At the r2SCAN (on a learned potential's structures, which DFT didn't relax again where its forces were small, with any size correction from that potential's own relaxations) level, Ga2BaO4 (P2_1/c, monoclinic) shows a copper interstitial migration energy along the most favorable pathway of 1.676 eV.